1. Mg-Ni-Ga compound Mg2Ni3Ga (P63/mmc): r2SCAN orbital-resolved DOS at EF for Ni 3d (eV⁻¹ per Ni atom) 0.52, orbital-resolved DOS at EF for Ga 4s (eV⁻¹ per Ga atom) 0.12, orbital-resolved DOS at EF for Ga 4p (eV⁻¹ per Ga atom) 0.36
2. Sc7NBr12 (R-3): HSE06 theoretical bandgap 0.46 eV